{"formula": "Ba4MgCd3", "sg": "Im-3m", "xc": "BEEF-vdW", "volume of the unit cell [Å³]": 638.3, "number of formula units Z": 2}